MgPb3Se2Te2 (R3m) was studied in OFR2, where its conventional cell volume (hexagonal axes, Z = 3) equals 693.5 Å³ and its volume per atom equals 28.90 Å³.

Within optPBE-vdW, S4ScY3 (Pm-3m) is found to have a conventional cell volume of 165.1 Å³, a number of formula units Z of 1 and a volume per atom of 20.64 Å³.

Within PET-OMat-S (machine-learned potential), Al3As3InP (Cm) is found to have a conventional cell volume of 309.3 Å³, a number of atoms in the cell of 16 and a volume per atom of 19.33 Å³.

Li2O7Se2 (P-1) was studied in HSE06, where its conventional cell volume equals 308.7 Å³ and its number of formula units Z equals 2.

Within r²SCAN, Mn3FeAl4 (P4/mmm) is found to have a conventional cell volume of 109.0 Å³ and a number of atoms in the cell of 8.

CsNa2RbSe2 (P4mm) was studied in GGA-PBEsol, where its conventional cell volume (6 atoms) equals 189.5 Å³.

CoMnSi (P-62m) was studied in r²SCAN, where its conventional cell volume (9 atoms) equals 106.3 Å³ and its volume per atom equals 11.81 Å³.

Bi4Te4SO (P2/m) was studied in r2SCAN+D3(BJ), where its conventional cell volume equals 296.7 Å³ and its number of formula units Z equals 1.

Within r2SCAN+U, CaCo2O4 (I41/a) is found to have a conventional cell volume of 309.4 Å³, a number of atoms in the cell of 28 and a volume per atom of 11.05 Å³.

BaSb2O6 (Pbam) was studied in r²SCAN, where its conventional cell volume equals 246.0 Å³, its number of formula units Z equals 2 and its volume per atom equals 13.67 Å³.

Within r²SCAN, huntite-type YbAB is found to have a conventional cell volume (hexagonal axes) of 535.2 Å³ and a number of atoms in the cell of 60.

GeMgO5Sc2 (P3m1) was studied in rev-vdW-DF2, where its conventional cell volume (Z = 1) equals 110.1 Å³.